First-principles data

[DFT-r2SCAN] orthorhombic Y₄S₃O₄ (Amm2, No. 38): volume of the unit cell (22 atoms) = 371.9 Å³, volume per atom = 16.90 Å³
[SevenNet-l3i5 (machine-learned potential)] monoclinic TaGaBaO₅ (C2/c, No. 15): volume of the unit cell = 479.7 Å³, number of formula units Z = 4, volume per atom = 14.99 Å³
[DFT-r2SCAN] monoclinic Sc₃Sr₃Sb₄ (P2₁/m, No. 11): volume of the unit cell (20 atoms) = 651.6 Å³
[rev-vdW-DF2] monoclinic PtNbTaS₆ (Cm, No. 8): volume of the unit cell = 363.5 Å³, number of atoms in the cell = 18
[DFT-PBEsol] trigonal FeLuKCl₆ (P312, No. 149): volume of the unit cell (Z = 1) = 252.0 Å³
[r2SCAN+rVV10] monoclinic C₁₂H₁₃NO₃ (P2₁, No. 4): volume of the unit cell (Z = 2) = 505.8 Å³
[DFT-r2SCAN] triclinic Ga₂Al₂STe₅ (P1, No. 1): volume of the unit cell = 304.9 Å³, number of formula units Z = 1
[HISS] monoclinic Ag₂Ba₃P₄ (C2/m, No. 12): volume of the unit cell (18 atoms) = 452.0 Å³, volume per atom = 25.11 Å³
[DFT-PBEsol] KScTi2O6 (Amm2): volume of the unit cell = 234.3 Å³, number of atoms in the cell = 20, volume per atom = 11.72 Å³
[AM05] orthorhombic Cu₂AgCo (Pmm2, No. 25): volume of the unit cell (4 atoms) = 50.19 Å³
[DFT-r2SCAN] tetragonal Al₄Ta₂Zr (I4/mmm, No. 139): volume of the unit cell (Z = 2) = 243.9 Å³, volume per atom = 17.42 Å³
[DFT-r2SCAN] orthorhombic Ta₂Hf₂CN₃ (Pmmm, No. 47): volume of the unit cell (8 atoms) = 90.20 Å³
[TM] tetragonal Ir₂BaSb₂ (I4/mmm, No. 139): volume of the unit cell = 241.1 Å³, number of formula units Z = 2, volume per atom = 24.11 Å³
[DFT-r2SCAN] cubic InCu₄Lu (F4̄3m, No. 216): volume of the unit cell = 358.8 Å³, number of formula units Z = 4, volume per atom = 14.95 Å³
[DFT-PBEsol] tetragonal Cd₂Fe₃Ti (P4/mmm, No. 123): volume of the unit cell (Z = 1) = 86.47 Å³, volume per atom = 14.41 Å³
[DFT-r2SCAN] tetragonal BiNaSe₂ (P4₁2₁2, No. 92): volume of the unit cell (Z = 4) = 437.0 Å³
[DFT-PBEsol] orthorhombic ZrHfY₂Sb₂ (Immm, No. 71): volume of the unit cell = 291.0 Å³, number of atoms in the cell = 12, volume per atom = 24.25 Å³
[optPBE-vdW] CsCl-type zinc oxide: volume of the unit cell = 19.67 Å³, number of formula units Z = 1
[DFT-r2SCAN] tetragonal lanthanum oxysulfide (I4/mmm, No. 139): volume of the unit cell = 196.9 Å³, number of formula units Z = 2
[DFT-PBEsol] AlMoB MAB phase (Cmcm, No. 63): volume of the unit cell (Z = 4) = 137.8 Å³
[rev-vdW-DF2] rhombohedral H₃SeBr (R3m, No. 160) (remark: doubtful: it relaxed to a cell whose proportions differ from the given one's by over 8%): volume of the unit cell (hexagonal axes) = 243.8 Å³, number of atoms in the cell = 15
[DFT-PBEsol] NaBiO3 (C2/m): volume of the unit cell = 304.5 Å³, number of atoms in the cell = 20, volume per atom = 15.22 Å³
[DFT-PBEsol] tetragonal TaHf₄N₄ (I4/m, No. 87): volume of the unit cell (18 atoms) = 221.5 Å³
[rev-vdW-DF2] monoclinic MnCrP₂S₆ (C2, No. 5): volume of the unit cell (Z = 2) = 377.3 Å³, volume per atom = 18.87 Å³
[DFT-r2SCAN] ScNi2B2C (I4/mmm): volume of the unit cell (12 atoms) = 120.0 Å³, volume per atom = 10.00 Å³
[r2SCAN+D3(BJ)] trigonal Ge₃SSe₅ (P3m1, No. 156): volume of the unit cell (9 atoms) = 201.1 Å³, volume per atom = 22.35 Å³
[DFT (LDA)] orthorhombic Ag₄CaBaSi₄ (Cmmm, No. 65): volume of the unit cell (20 atoms) = 386.9 Å³
[MACE-MPA-0 (machine-learned potential)] Lu2GeO2 (I4/mmm): volume of the unit cell (Z = 2) = 168.5 Å³, volume per atom = 16.85 Å³
[DFT-r2SCAN] tetragonal RuBaB (P4/nmm, No. 129): volume of the unit cell = 154.4 Å³, number of formula units Z = 2
[r2SCAN+rVV10] SrCdHf2S6 (P-31m): volume of the unit cell (10 atoms) = 246.2 Å³
[DFT-r2SCAN] WNi6Pd (P4/mmm): volume of the unit cell = 93.12 Å³, number of formula units Z = 1
[DFT-PBEsol] Mg2Co3Ga (R-3m): volume of the unit cell (hexagonal axes) = 242.7 Å³, number of formula units Z = 3